Computed values

Compound  Symmetry  System  Functional  Lattice thermal conductivity κL in the a direction [W m-1 K-1]  LTC along the b-axis [W m-1 K-1]  Lattice thermal conductivity along the c axis [W m-1 K-1]
Li2O2  P-62m  for T = 300 K  r2SCAN meta-GGA  6.9  6.9  11
In2CaO4  Cmcm  for T = 600 K  r2SCAN meta-GGA  3.9  3.2  3.0
AlH3  Cmcm  for T = 300 K  r2SCAN meta-GGA  40  34  56
CaPO3  P21/c  for T = 600 K  r2SCAN meta-GGA  2.7  1.4  2.2